Computed values

[r²SCAN] MgGa12Al7 in R-3: interband ε_2 at 0.5 eV = 298, interband ε_2 at 0.75 eV = 197, interband ε_2 at 1 eV = 126, interband ε_2 at 1.25 eV = 80, interband ε_2 at 1.5 eV = 52, interband ε_2 at 2 eV = 25
[r²SCAN] Zn2Rh2Sr in I4/mmm: interband ε_2 at 3 eV = 9.9, interband ε_2 at 5 eV = 5.0
[r²SCAN] Al11Ga9Zn4 in Cmmm: interband ε_2 at 3 eV = 7.3, interband ε_2 at 5 eV = 1.4
[r²SCAN] ZnAu4Nb in P4/mmm: interband ε_2 at 3 eV = 14, interband ε_2 at 5 eV = 7.6
[r²SCAN] Ga2AuCa8 in C2/m: interband ε_2 at 0.5 eV = 48, interband ε_2 at 0.75 eV = 44, interband ε_2 at 1 eV = 35, interband ε_2 at 1.25 eV = 26, interband ε_2 at 1.5 eV = 21, interband ε_2 at 2 eV = 11
[r²SCAN] AlIn2Au4Sr2 in I4/mmm: interband ε_2 at 0.5 eV = 39, interband ε_2 at 0.75 eV = 39, interband ε_2 at 1 eV = 34, interband ε_2 at 1.25 eV = 23, interband ε_2 at 1.5 eV = 15, interband ε_2 at 2 eV = 10
[r²SCAN] Ga3Cu3Pd in P6_3/m: interband ε_2 at 3 eV = 15, interband ε_2 at 5 eV = 7.7
[r²SCAN] AuZrHfC in R3m: interband ε_2 at 0.5 eV = 72, interband ε_2 at 0.75 eV = 46, interband ε_2 at 1 eV = 26, interband ε_2 at 1.25 eV = 22, interband ε_2 at 1.5 eV = 25, interband ε_2 at 2 eV = 14
[r²SCAN] Ga2Ca4Si5 in P2/m: interband ε_2 at 3 eV = 10, interband ε_2 at 5 eV = 7.9
[r²SCAN] GaAgSc in P6_3/mmc: interband ε_2 at 3 eV = 11, interband ε_2 at 5 eV = 8.7
[r²SCAN] Zn2LaCa2 in P4/mbm: interband ε_2 at 0.5 eV = 49, interband ε_2 at 0.75 eV = 38, interband ε_2 at 1 eV = 29, interband ε_2 at 1.25 eV = 26, interband ε_2 at 1.5 eV = 20, interband ε_2 at 2 eV = 14
[r²SCAN] NbCuZnAl in Pmmm: interband ε_2 at 3 eV = 14, interband ε_2 at 5 eV = 9.4
[r2SCAN+rVV10] Ir2CaBaSi2 in P4mm: interband ε_2 at 0.5 eV = 24, interband ε_2 at 0.75 eV = 21, interband ε_2 at 1 eV = 16, interband ε_2 at 1.25 eV = 15, interband ε_2 at 1.5 eV = 14, interband ε_2 at 2 eV = 13
[r²SCAN] La3Rh2PdIn3 in P-62m: interband ε_2 at 3 eV = 12, interband ε_2 at 5 eV = 7.7
[r²SCAN] Zn5Ca2Si3 in P4mm: interband ε_2 at 3 eV = 22, interband ε_2 at 5 eV = 7.6
[r²SCAN] Rh4Sr2GeAs3 in P-4m2: interband ε_2 at 0.5 eV = 62, interband ε_2 at 0.75 eV = 58, interband ε_2 at 1 eV = 36, interband ε_2 at 1.25 eV = 28, interband ε_2 at 1.5 eV = 18, interband ε_2 at 2 eV = 11
[r²SCAN] InPdIrMg in F-43m: interband ε_2 at 3 eV = 7.8, interband ε_2 at 5 eV = 6.2
[r²SCAN] Ir2Ca in P6_3/mmc: interband ε_2 at 0.5 eV = 33, interband ε_2 at 0.75 eV = 34, interband ε_2 at 1 eV = 41, interband ε_2 at 1.25 eV = 45, interband ε_2 at 1.5 eV = 39, interband ε_2 at 2 eV = 27
[r²SCAN] Pt5CuZn4 in P4/mmm: interband ε_2 at 3 eV = 10, interband ε_2 at 5 eV = 5.9
[r2SCAN+rVV10] NbWSeS3 in Pm: interband ε_2 at 3 eV = 11, interband ε_2 at 5 eV = 12
[r2SCAN+rVV10] Y4Sb2AsTe in P2/m: interband ε_2 at 3 eV = 10, interband ε_2 at 5 eV = 10
[r²SCAN] In2Ga4Sn in Cmmm: interband ε_2 at 3 eV = 4.9, interband ε_2 at 5 eV = 1.2
[r²SCAN] Pt3Mg2Sc in P4/mmm: interband ε_2 at 3 eV = 7.3, interband ε_2 at 5 eV = 9.5
[r²SCAN] RhVTa in Amm2: interband ε_2 at 0.5 eV = 110, interband ε_2 at 0.75 eV = 69, interband ε_2 at 1 eV = 54, interband ε_2 at 1.25 eV = 47, interband ε_2 at 1.5 eV = 39, interband ε_2 at 2 eV = 32
[r²SCAN] Sn2Zn9Y3 in Immm: interband ε_2 at 0.5 eV = 62, interband ε_2 at 0.75 eV = 47, interband ε_2 at 1 eV = 48, interband ε_2 at 1.25 eV = 35, interband ε_2 at 1.5 eV = 28, interband ε_2 at 2 eV = 20
[r²SCAN] SnGa5 in Immm: interband ε_2 at 0.5 eV = 233, interband ε_2 at 0.75 eV = 88, interband ε_2 at 1 eV = 49, interband ε_2 at 1.25 eV = 36, interband ε_2 at 1.5 eV = 32, interband ε_2 at 2 eV = 22
[r²SCAN] NiSc2As in Amm2: interband ε_2 at 0.5 eV = 26, interband ε_2 at 0.75 eV = 19, interband ε_2 at 1 eV = 24, interband ε_2 at 1.25 eV = 17, interband ε_2 at 1.5 eV = 20, interband ε_2 at 2 eV = 19
[r²SCAN] RuLiAs in P4/nmm: interband ε_2 at 3 eV = 10, interband ε_2 at 5 eV = 6.1
[r²SCAN] AlRuFeSi in F-43m: interband ε_2 at 3 eV = 14, interband ε_2 at 5 eV = 6.4
[r²SCAN] CaY3Pt4 in I4/mmm: interband ε_2 at 3 eV = 6.2, interband ε_2 at 5 eV = 11
[r²SCAN] La2IrSi in Amm2: interband ε_2 at 0.5 eV = 54, interband ε_2 at 0.75 eV = 44, interband ε_2 at 1 eV = 37, interband ε_2 at 1.25 eV = 31, interband ε_2 at 1.5 eV = 21, interband ε_2 at 2 eV = 17
[r²SCAN] AlGaHf in Imma: interband ε_2 at 0.5 eV = 57, interband ε_2 at 0.75 eV = 44, interband ε_2 at 1 eV = 31, interband ε_2 at 1.25 eV = 29, interband ε_2 at 1.5 eV = 32, interband ε_2 at 2 eV = 33